- KNaWBr6 in P-31c, No. 163: HSE06 hybrid DFT maximum absolute local magnetic moment on W (atomic-sphere integration) 1.36 μ_B
- TlCaTiCl6 in C2/c, No. 15: HSE06 hybrid DFT maximum absolute local magnetic moment on Ti (atomic-sphere integration) 0.83 μ_B